Within DFT-r2SCAN, Gd3GaO (Pm-3m) (remark: not the ground state) is found to have a lowest zone-center optical phonon frequency (negative if imaginary) of 79.26 cm⁻¹.

rhombohedral TiNb3S8 (R3m, No. 160) was studied in rVV10, where its lowest zone-center optical phonon frequency (negative if imaginary) equals 97.09 cm⁻¹.

Within PET-OMat-S (machine-learned potential), Ag2ZnPbS4 (I-4) (-1.5% biaxial strain in the (001) plane) is found to have a lowest zone-center optical phonon frequency (negative if imaginary) of 29.98 cm⁻¹.

Within PET-MAD-S 1.6 (machine-learned potential), h-TiAl2 (-2% (100) biaxial strain) is found to have a lowest zone-center optical phonon frequency (negative if imaginary) of 215.8 cm⁻¹.

Within DFT-r2SCAN, trigonal Sb3AlAs4 (P3m1, No. 156) (using the In3AlAs4 cell parameters) is found to have a lowest zone-center optical phonon frequency (negative if imaginary) of -47.05 cm⁻¹.

hexagonal LiVTe2 (P63/mmc, No. 194) (+1% (0001) biaxial strain) was studied in DFT-HSE06, where its lowest zone-center optical phonon frequency (negative if imaginary) equals 36.37 cm⁻¹.

Within DFT-r2SCAN, BaSnWO6 (P312) is found to have a lowest zone-center optical phonon frequency (negative if imaginary) of 80.42 cm⁻¹, an average high-frequency dielectric constant of 3.779, a long-wavelength index of refraction (isotropic average) of 1.944 and a signed birefringence (n_ε − n_ω) of -0.242.

monoclinic Cu2PbO2 (C2/c, No. 15) was studied in DFT-PBEsol, where its lowest zone-center optical phonon frequency (negative if imaginary) equals 28.55 cm⁻¹.